Simulation summary

Ir₂RhAl₃ in Cmmm by SCAN+rVV10 → volume of the conventional unit cell (12 atoms) 155.3 Å³
Cu₅Au in Cmmm by DFT (r2SCAN) → unit cell volume 150.2 Å³, number of atoms in the cell 12, volume per atom 12.52 Å³